r2SCAN gives SrIr2O6 (space group P-31m) (remark: the magnetic order is undecided) a largest atomic moment of 0.72 μB and a magnetisation of 0.00 T.
r2SCAN gives RbOs(PO4)2 (space group C2/m) a largest atomic moment of 1.30 μB, a magnetisation of 0.00 T and a lead of parallel spins over the best other order of -69 meV per magnetic atom.